We ran r²SCAN on Sc4CoRh2Pd in R-3m, rhombohedral and found that its μ_0M_s is 0.099 T and its spin polarization P at the Fermi energy is 32 %.
We ran r2SCAN shifted to the HSE06 gap on Eu2BN2I in P21/m, monoclinic and found that its n_∞ is 2.20, its high-frequency dielectric constant is 4.85, its RI at 589 nm is 2.51, its birefringence in the long-wavelength limit is 0.056, its Δn(589 nm) is 0.081 and its threshold energy for direct absorption of 1 per micrometer is 2.35 eV.
We ran r²SCAN on Mn2Ge in P63/mmc, hexagonal and found that its upper limit of the phonon spectrum is 282 1/cm, its mean vibrational frequency is 166 1/cm, its Debye temperature from the first moment of the phonon density of states is 318 K, its max. phononic bandgap width is 0 1/cm, its ZPE is 30.8 meV atom⁻¹ and its specific heat capacity at constant volume c_V (T = 298 K) is 0.386 J/g·K.
We ran r²SCAN on Pt3Ge in Cmcm and found that its number of electrons in occupied 5d states per Pt atom is 9.0, its occupied Pt 5d band center relative to the Fermi level is -3.39 eV, its number of electrons in occupied 4s states per Ge atom is 1.4, its occupied Ge 4s band center relative to the Fermi level is -9.83 eV, its number of electrons in occupied 4p states per Ge atom is 2.7 and its occupied Ge 4p band center relative to the Fermi level is -5.16 eV.
When germanium on the arsenic site (site 3 of 3) in Al6As5Sb in P-4m2, tetragonal (1 in 20) is calculated with LDA, the computed widest band gap in the vicinity of the Fermi level is 1.097 eV and the computed HOMO-LUMO gap is 0.000 eV.
We ran HSE06 on a cubic Hf3N4(110) slab in I-43d, cubic (terminated by a half layer of Hf, with HfN beneath, from the bulk band edges) and found that its conduction band minimum below the vacuum level is 1.6 eV.
We ran r²SCAN on a ZrPd2Pt(001) slab in Cmcm, orthorhombic and found that its vacuum work function is 4.7 eV.
We ran r2SCAN+rVV10 with HSE06 band edges on the pyroxene-type BiGaO3(001)/monoclinic As2Te3(001) heterojunction and found that its E_v(BiGaO3) - E_v(As2Te3) is -2.21 eV and its E_c(BiGaO3) - E_c(As2Te3) is 0.0678 eV.
When CuGaSn in F-43m, cubic is calculated with PBEsol, the average volume per atom is 19 Å^3/atom.
We ran r²SCAN on Ru2CrGe in Fm-3m, cubic (at 600 K) and found that its third-order force as a percentage of the second-order force for classical thermal displacements is 16, its percent of heat-carrying phonon scattering due to four-phonon processes is 19 and its percentage contribution of tunneling to thermal conductivity is 2.
When NiPt2 in Pnma, orthorhombic is calculated with r²SCAN, the magnitude of the Ni spin magnetic moment with spin-orbit coupling is 1.11 μB, the magnitude of the Pt spin magnetic moment with spin-orbit coupling is 0.27 μB and the net spin moment μ_S from a spin-orbit calculation is 1.56 μB per formula unit.
We ran r2SCAN+rVV10 on GaAlIr2Te8 in P2/m and found that its bulk modulus K is 60 GPa.
We ran r2SCAN with spin–orbit coupling on AgInO(SeO4) in C2/c (remark: The undoped crystal's own electrons and holes change the coefficient by 10 μV/K or more up to 10¹⁹ per cm³ at 900 K, and the second set's often at heavier doping and lower temperature too. Those values, of which some even have their sign reversed, hang on the gap, and on giving electrons and holes the same relaxation time. r2SCAN usually makes a gap too narrow. HSE06 gives these bands a gap of 2.26 eV) and found that its intrinsic electron or hole concentration at 600 K is 4.2e+15 per cm³ and its intrinsic electron or hole concentration at 900 K is 2.6e+17 per cm³.
We ran r²SCAN on cubic double perovskite Ba2YRuO6 and found that its number of electrons in occupied 5p states per Ba atom is 5.9, its occupied Ba 5p band centre relative to the VBM is -11.38 eV, its number of electrons in occupied 4d states per Y atom is 1.4, its occupied Y 4d band centre relative to the VBM is -3.21 eV, its number of electrons in occupied 4d states per Ru atom is 5.5 and its occupied Ru 4d band centre relative to the VBM is -4.22 eV.
We ran r²SCAN on a random alloy of CuBSSe in I-42d and found that its mixing energy per atom (ΔE_mix) is 13.4 meV atom⁻¹, its ΔH_mix/[x(1 − x)] is 0.107 eV per shared site, its ρ is 4.99 g/cc and its excess volume relative to Vegard's law is 0.0 %.
When Li3Ho3ZrS8 in R-3m, rhombohedral is calculated with r²SCAN, the mean atoms-in-molecules (AIM) charge on Li is 0.91 e, the mean atoms-in-molecules (AIM) charge on Ho is 1.96 e, the mean atoms-in-molecules (AIM) charge on Zr is 2.23 e and the mean atoms-in-molecules (AIM) charge on S is -1.36 e.